Calculated properties

According to r2SCAN, tetragonal SmAg2Ge2 (space group I4/mmm, tetragonal) has an energy above hull (E_hull) of 0.0 meV/atom, an electronic density of states at the Fermi level N(EF) of 0.20 per eV per atom, a bare Sommerfeld coefficient of 2.35 mJ/(mol K²) and a crystal density of 8.51 g cm⁻³.
At the r2SCAN level, monoclinic Zr2Mn4Ga3C3 (space group C2/c, monoclinic) shows an energy above hull (E_hull) of 40 meV/atom, an energy of cohesion of 5.07 eV per atom, an electronic density of states at the Fermi level N(EF) of 0.34 per eV per atom, a bare Sommerfeld coefficient of 9.6 mJ/(mol K²) and a crystal density of 7.08 g cm⁻³.